First-principles data

## 4H-barium ruthenate (BaRuO3) (P6₃/mmc)
PBEsol+DMFT results
linear specific heat coefficient γ: 17.975 mJ/(mol K²)

## NbTiZr₂O (P4/mmm)
r²SCAN results
convex hull distance ΔE_hull: 79 meV atom⁻¹
crystal binding energy relative to isolated atoms: 6.22 eV/atom
D(E_F): 0.75 per eV per atom
bare linear specific-heat coefficient γ_b: 8.80 mJ/(mol K²)
ρ_calc: 6.71 g/cm3

## PbLiP₃O₉ (P1̄)
r²SCAN results
vib. entropy (50 K): 28 J/(mol K)
vib. entropy (100 K): 78 J/(mol K)
vib. entropy (200 K): 174 J/(mol K)
vib. entropy (298 K): 255 J/(mol K)
vib. entropy (600 K): 441 J/(mol K)
vib. entropy (1000 K): 602 J/(mol K)

## VMo₃S₈ (P6̄m2), (0001) in-plane biaxial strain of +0.75%
PBEsol+DMFT results
linear specific heat coefficient γ: 12.53 mJ/(mol K²)

## Na₂FeSO₄F₃ (P2₁/m)
r2SCAN+U results
heat capacity at 50 K and constant volume: 46 J/(mol K)
heat capacity at 100 K and constant volume: 104 J/(mol K)
heat capacity at 200 K and constant volume: 173 J/(mol K)
heat capacity at 298 K and constant volume: 207 J/(mol K)
heat capacity at 600 K and constant volume: 249 J/(mol K)
heat capacity at 1000 K and constant volume: 264 J/(mol K)

## IrRh (P4/mmm)
PBEsol+DMFT results
linear specific heat coefficient γ: 5.758 mJ/(mol K²)

## Ga₅PtZr (P4/mmm)
r²SCAN results
convex hull distance ΔE_hull: 66 meV atom⁻¹
crystal binding energy relative to isolated atoms: 4.15 eV/atom
D(E_F): 0.37 per eV per atom
bare linear specific-heat coefficient γ_b: 6.09 mJ/(mol K²)
ρ_calc: 8.69 g/cm3
formation enthalpy with spin-orbit coupling: -0.496 eV/atom

## Ga₉Rh₃Sc₂ (C2/c)
ab initio molecular dynamics (r2SCAN, at a learned potential's melting point) results
enthalpy of fusion from ab initio molecular dynamics: 321 kJ/mol
relative volume change upon fusion: 9.3 %
volume per atom of the crystalline phase at the predicted melting temperature (DFT-MD): 16.59 Å^3/atom
density ρ in the molten state at the predicted melting temperature (ab initio MD): 6.71 g/cm3
average atomic diffusion coefficient in the melt at the calculated melting point (AIMD): 1.7 10⁻⁵ cm²/s
liquid-phase Fermi-level DOS from first-principles molecular dynamics at the computed melting point: 0.44 per eV and atom

## InFe₂Ti₂ (P4/mbm)
PBEsol+DMFT results
linear specific heat coefficient γ: 26.825 mJ/(mol K²)

## Al₁₁La (I4₁/amd)
r2SCAN, harmonic results
ratio of upper to lower edge energy of the lowest-energy phonon gap with the r2SCAN meta-GGA (taken as 1 if gapless): 1
ZPVE (r²SCAN): 39.6 meV atom⁻¹
S_vib(298 K, r2SCAN): 341 J/(mol K)

## Ti4VBi2 (I4/mcm)
r2SCAN+DMFT at 600 K with a fixed double counting results
magnetic-ion contribution to the states at the poorer edge of the DMFT gap (0 if there is no gap or a wide band sets it): 0.00 %
electronic heat capacity coefficient by DMFT: 15.19 mJ/(mol K²)

## ZrYbAs₂ (R3̄m)
r²SCAN results
convex hull distance ΔE_hull: 0.0 meV atom⁻¹
crystal binding energy relative to isolated atoms: 4.87 eV/atom
D(E_F): 0.38 per eV per atom
bare linear specific-heat coefficient γ_b: 3.60 mJ/(mol K²)
ρ_calc: 7.79 g/cm3
formation enthalpy with spin-orbit coupling: -1.520 eV/atom